Computed values

Calculations on InNbO4 (P2/c) with rev-vdW-DF2 yield an elastic constant C33 of 270 GPa, an elastic constant C44 of 66.7 GPa and an elastic constant C66 of 56.8 GPa.
Calculations on Cu$_{2}$LaO$_{2}$S$_{2}$Y (P4mm) with hybrid DFT (HSE06) yield an electronic permittivity of 5.98, a refractive index of 2.45, a birefringence of 0.181, a reflectance below the gap of 0.176 and an electronic polarisability of 19.1 Å³ per formula unit.
With DFT (r2SCAN), we obtain for BaV10S16 (P-1) a states at the Fermi level of 0.18 per eV per atom.
Calculations on GeMgNi (Pnma) with DFT (r2SCAN) yield a shear modulus of 45.3 GPa, a Young's modulus of 119 GPa, a Poisson ratio of 0.31, a density of 5.76 g/cm³, a hydrostatic bulk modulus of 106 GPa and a universal anisotropy index of 0.50.